DFT results

BaAg2Ga (R-3m) by r2SCAN => reflection dip wavelength λ_dip 420 nm, R_min at the reflectivity dip 25 %
VMo14Cr (P4/mmm) by r2SCAN => reflection dip wavelength λ_dip 400 nm, R_min at the reflectivity dip 56 %
YCd2 (P6/mmm) by r2SCAN => reflection dip wavelength λ_dip 510 nm, R_min at the reflectivity dip 40 %
ZrNi2ZnAl4 (I4/mmm) by r2SCAN => reflection dip wavelength λ_dip 490 nm, R_min at the reflectivity dip 42 %
V3S4 (P6_3/m) by r2SCAN => reflection dip wavelength λ_dip 600 nm, R_min at the reflectivity dip 29 %
Sc3Mg13 (Amm2) by r2SCAN => reflection dip wavelength λ_dip 400 nm, R_min at the reflectivity dip 60 %
LaNiZn4 (P-6m2) by r2SCAN => reflection dip wavelength λ_dip 600 nm, R_min at the reflectivity dip 50 %
Nb3Co5 (Cmmm) by r2SCAN => reflection dip wavelength λ_dip 560 nm, R_min at the reflectivity dip 54 %